Calculated properties

r2SCAN+U gives SrZnMn(PO4)2 [No. 2] (at 300 K) a κ_L of 2.2 W m-1 K-1, a lattice thermal conductivity κ_pure of isotopically pure material of 2.2 W m-1 K-1, a lattice thermal conductivity of a polycrystal with 100 nm grains of 1.8 W m-1 K-1, a lattice thermal diffusivity of 0.94 mm²/s, an isochoric heat capacity Cv of 2.35 MJ/(m³ K) and a heat-capacity-weighted anharmonic linewidth (% of frequency) of 3.0.

r2SCAN meta-GGA gives LaRh3 [R-3m] a reflectivity for light of wavelength 450 nm of 58 %, a reflectivity for light of wavelength 550 nm of 63 %, a reflectivity for light of wavelength 633 nm of 67 % and a reflectivity for light of wavelength 650 nm of 66 %.

r2SCAN meta-GGA gives Rb3Ir2H9 [No. 194] an energy above the ground-state hull of 0.0 meV/atom, a crystal binding energy relative to isolated atoms of 3.07 eV/atom, a density ρ of 4.70 g/cm3 and a formation enthalpy with spin-orbit coupling of -0.390 eV/atom.

r2SCAN meta-GGA predicts that As in place of N at the interface of Al0.25Ga0.75N on GaN(0001) (2.85×10¹⁴ per cm²) has an energy to transfer the dopant from the GaN interior to the interface of -0.02 eV, an energy to transfer the dopant from the Al0.25Ga0.75N interior to the interface of -0.37 eV, a solute energy within Al0.25Ga0.75N referenced to that within GaN of 0.35 eV and a change in band lineup (Al0.25Ga0.75N minus GaN) of -0.20 eV.